First-principles data

Compound & Symmetry & Theory & Result \\
\hline
tetragonal In$_{2}$AsN & P4$_{1}$2$_{1}$2 & r²SCAN+rVV10 & volume of the unit cell (Z = 4) 347.0 Å³ \\
rhombohedral Al$_{8}$As$_{5}$Sb$_{3}$ & R3m & r²SCAN & unit cell volume (hexagonal axes) 1213 Å³; number of atoms in the cell 48; volume per atom 25.26 Å³ \\
hexagonal Ti$_{6}$PtAl$_{2}$ & P$\bar{6}$2m & MACE-MPA-0 (machine-learned potential) & cell volume V (9 atoms) 152.2 Å³ \\
tetragonal MgHfCu$_{2}$ & P4/mmm & LDA & conventional cell volume 61.41 Å³; number of atoms in the cell 4 \\
tetragonal Mg$_{9}$In$_{2}$Ga & P4/mmm & r²SCAN & volume of the unit cell 258.0 Å³; number of atoms in the cell 12 \\
tetragonal Nb$_{3}$Sc$_{2}$Zn & P4/mmm & vdW-DF3-opt2 & volume of the conventional unit cell (Z = 1) 110.2 Å³ \\
trigonal TlAgP$_{2}$Se$_{6}$ & P$\bar{3}$1c & r²SCAN & conventional cell volume 523.4 Å³; number of formula units Z 2 \\
monoclinic PdNiSi$_{2}$ & P2$_{1}$ & GGA-PBE & volume of the conventional unit cell (Z = 2) 104.7 Å³ \\
cubic Mg$_{4}$GeSiO$_{8}$ & F$\bar{4}$3m & GGA-PBEsol & unit cell volume 545.6 Å³; number of formula units Z 4 \\
hexagonal KCoCl$_{3}$ & P6$_{3}$/mmc & r²SCAN+U & volume of the conventional unit cell 246.6 Å³; number of formula units Z 2 \\
monoclinic ZrTcO$_{4}$ & P2/c & r²SCAN & volume of the conventional unit cell 141.2 Å³; number of atoms in the cell 12 \\
FeB-type hafnium monosilicide & - & r²SCAN & conventional cell volume (Z = 4) 135.1 Å³ \\
monoclinic Pd$_{4}$SiGe$_{3}$ & P2$_{1}$/m & r²SCAN & conventional cell volume (16 atoms) 252.8 Å³ \\
cubic RuGaGe & F$\bar{4}$3m & vdW-DF3-opt2 & unit-cell volume 202.6 Å³; number of atoms in the cell 12 \\
TeS2 & C2 & PBE+D3(BJ) & conventional cell volume (6 atoms) 147.9 Å³ \\
orthorhombic In$_{2}$GaAs$_{3}$ & Imm2 & MACE-MPA-0 (machine-learned potential) & cell volume (Z = 2) 332.7 Å³ \\
rhombohedral Bi$_{6}$WO$_{12}$ & R$\bar{3}$ & r²SCAN & cell volume (hexagonal axes, Z = 3) 884.1 Å³; volume per atom 15.51 Å³ \\
Ta14MoW & Cmmm & GGA-PBEsol & unit cell volume 557.1 Å³; number of formula units Z 2 \\
triclinic K$_{2}$MoBrCl$_{6}$ & P1 & r²SCAN+U+rVV10 & cell volume (Z = 1) 316.8 Å³; volume per atom 31.68 Å³ \\
rhombohedral GdScO$_{2}$ & R$\bar{3}$m & GGA-PBEsol & unit-cell volume (hexagonal axes) 203.6 Å³; number of formula units Z 3 \\
RuNiCu4 & P4/mmm & HSE & unit cell volume (6 atoms) 71.50 Å³ \\
rhombohedral HfAl$_{4}$C$_{4}$ & R$\bar{3}$m & r²SCAN & volume of the conventional unit cell (hexagonal axes, Z = 3) 315.9 Å³ \\
orthorhombic Pt$_{5}$Cu & Cmmm & HSE & unit cell volume (12 atoms) 175.5 Å³ \\
monoclinic NdTa$_{3}$O$_{9}$ & P2$_{1}$/m & r²SCAN+rVV10 & volume of the unit cell 310.7 Å³; number of formula units Z 2 \\
NaZnVO4 & Pc & r²SCAN & unit cell volume (14 atoms) 214.8 Å³; volume per atom 15.34 Å³ \\
tetragonal CdO (cadmium(II) oxide) & P4/nmm & PBE+D3(BJ) & conventional cell volume 55.39 Å³; number of atoms in the cell 4 \\
tetragonal MgFe$_{2}$Ir$_{4}$Al & P4/mmm & r²SCAN & volume of the conventional unit cell (8 atoms) 109.9 Å³ \\
tetragonal Am$_{2}$CoAl$_{4}$Ge$_{2}$ & I4/mmm & r²SCAN & cell volume V (Z = 2) 341.3 Å³; volume per atom 18.96 Å³ \\
orthorhombic NiO$_{2}$F & C222$_{1}$ & r²SCAN & unit cell volume (Z = 4) 149.3 Å³ \\
rhombohedral HfWC$_{2}$ & R$\bar{3}$m & PET-MAD-S 1.6 (machine-learned potential) & cell volume (hexagonal axes) 134.7 Å³; number of atoms in the cell 12 \\
hexagonal KAuTe & P6$_{3}$/mmc & r²SCAN+rVV10 & unit cell volume 182.0 Å³; number of atoms in the cell 6 \\
monoclinic Pb$_{4}$BiMg$_{2}$Nb$_{3}$O$_{20}$ & Cm & r²SCAN & unit cell volume 761.4 Å³; number of formula units Z 2 \\